DFT results

PBEsol gives NaCrMn3O8 (space group P-1, no. 2) a total spin moment of 0.00 μB per formula unit.
r²SCAN+rVV10 gives Lu2CI2 (space group R-3m, no. 166) a total spin moment of 0.00 μB per formula unit.
r²SCAN predicts that KBaNpO4 (space group I4mm, no. 107) has a total spin moment of 2.00 μB per formula unit.
PBE0 gives schreibersite (triiron phosphide) a total spin moment of 8.95 μB per formula unit.
PBEsol+SOC predicts that MnFe7 (space group I4/mmm, no. 139) has a total spin moment of 15.62 μB per formula unit.
r²SCAN predicts that filled skutterudite CeOs4P12 has a total spin moment of 0.00 μB per formula unit.
r²SCAN+rVV10 predicts that tongbaite (trichromium dicarbide) (remark: in its own antiferromagnetic order) has a total spin moment of 0.00 μB per formula unit.
r²SCAN predicts that NaW2Si5P7 (space group P2/m) has a total spin moment of 0.00 μB per formula unit.
r²SCAN+rVV10 gives Li3Cu2Ga5Se10 (space group C222, no. 21) a total spin moment of 0.00 μB per formula unit.
HSE06 predicts that manganous oxide (space group P42/mnm, no. 136) has a total spin moment of 0.00 μB per formula unit.
revTPSS predicts that Ti4CrC5 (space group R-3m, no. 166) has a total spin moment of 0.00 μB per formula unit.
PBEsol gives Ti2VPd (space group P4/mmm) a total spin moment of 0.00 μB per formula unit.